Calculated properties

WC run on La4AuGa in P4/mmm, tetragonal finished: density of states N(E) averaged over approximately E_F ± 0.2 eV = 1.090 states/eV per atom
r2SCAN+U run on BaLaFeTiO6 in F-43m, cubic finished: electron density-of-states effective mass = 7.6 m_0, conduction-band effective DOS at 300 K = 5.2e+20 cm⁻³, energy separation to the next conduction band of the same spin = 0.00 eV, effective mass (holes) = 1.1 m_0, valence-band density-of-states effective mass = 2.4 m_0, effective density of states in the valence band at 300 K = 9.5e+19 cm⁻³
rVV10 run on Ti2SSeTe2 in P3m1, trigonal, -3.6% biaxial strain in the (0001) plane finished: lowest zone-center optical phonon frequency (negative if imaginary) = 23.03 cm⁻¹
r2SCAN meta-GGA run on Cu2InAlS4 in I-42m, tetragonal finished: bulk modulus B = 82 GPa